r2SCAN+rVV10 gives a Ti3InN (100)/BaNbO3 (100) stack a work of separation per unit area of 4.18 J/m², a minimum atom–atom distance between film and substrate of 2.02 Å and a ΔΦ (film relative to the substrate) of 1.09 eV. r2SCAN+rVV10 predicts that a Bi2MgO6 (110)/Si (110) stack has a work of separation per unit area of 4.35 J/m² and a minimum atom–atom distance between film and substrate of 1.60 Å. r2SCAN+rVV10 predicts that an YSb (100)/MgO (100) stack (remark: this method failed a lab check: work of separation) has a work of separation per unit area of 0.51 J/m². r2SCAN+rVV10 predicts that a LaCuO3 (11-20)/Cu (110) stack, lattice match 3 has a work of separation per unit area of 2.44 J/m², a minimum atom–atom distance between film and substrate of 1.89 Å and a ΔΦ (film relative to the substrate) of 1.61 eV. r2SCAN+rVV10 gives P-3m1 Sb2Te(0001) on Pm-3m NdZn(110) a work of separation per unit area of 1.74 J/m², a minimum atom–atom distance between film and substrate of 2.64 Å and a ΔΦ (film relative to the substrate) of 1.06 eV. r2SCAN+rVV10 predicts that a PdTe (10-10)/Cu6Sn5 (100) stack has a work of separation per unit area of 1.30 J/m², a minimum atom–atom distance between film and substrate of 2.51 Å and a ΔΦ (film relative to the substrate) of 0.393 eV. r2SCAN+rVV10 predicts that a GaPO4 (10-12)/BeSiN2 (010) stack has a work of separation per unit area of 1.77 J/m², a minimum atom–atom distance between film and substrate of 1.65 Å and an interface dipole of 1.72 eV. r2SCAN+rVV10 gives a BaMg2As2 (0001)/La3TaO7 (110) stack a work of separation per unit area of 1.48 J/m², a minimum atom–atom distance between film and substrate of 1.92 Å and an interface dipole of 2.34 eV. r2SCAN+rVV10 gives a Li (111)/VB2 (10-12) stack, lattice match 3 a work of separation per unit area of 2.84 J/m², a minimum atom–atom distance between film and substrate of 2.15 Å and a ΔΦ (film relative to the substrate) of -2.27 eV. r2SCAN+rVV10 gives a CaO2H2 (0001)/trigonal La2O3 (0001) stack a work of separation per unit area of 0.691 J/m², a minimum atom–atom distance between film and substrate of 1.65 Å and an interface dipole of -1.32 eV. r2SCAN+rVV10 gives Bi(0001) on Si-ended CoSi(111) (FeSi structure) an interface separation energy of 1.52 J/m², an equilibrium contact angle of 0 ° and an interface distance d_int of 1.53 Å. r2SCAN+rVV10 gives Sn(100) on CaTiO3(100) (orthorhombic perovskite structure) (remark: this method failed a lab check: a work of adhesion's change between two substrates) an interface separation energy of 0.70 J/m², a work of adhesion (limited to the metal's work of cohesion) of 0.70 J/m² and an equilibrium contact angle of 80 °. r2SCAN+rVV10 predicts that RuAl (110)/La2SiO5 (−101) (remark: this method failed its lab check) has an interface separation energy of 1.20 J/m², a work of adhesion (limited to the metal's work of cohesion) of 1.20 J/m² and an equilibrium contact angle of 124 °. r2SCAN+rVV10 predicts that Fm-3m BaTe(100) on R-3c Al2O3(01-12) has a work of separation per unit area of 0.921 J/m², a minimum atom–atom distance between film and substrate of 2.76 Å and an interface dipole of -0.524 eV. r2SCAN+rVV10 predicts that an YScO3 (110)/GeSb2Te4 (0001) stack has a work of separation per unit area of 0.354 J/m², a minimum atom–atom distance between film and substrate of 3.09 Å and an interface dipole of -0.296 eV. r2SCAN+rVV10 predicts that a V2AlC (0001)/AlGa3N4 (010) [wurtzite (11-20)] stack (remark: this method failed a lab check: work of separation) has a work of separation per unit area of 3.26 J/m².